Calculated properties

Within derived from HSE06 and from an estimate of the branch point (r²SCAN), InAl2N3 (Cmc21) is found to have a shifted branch point energy EBP above the conduction band edge of -0.77 eV.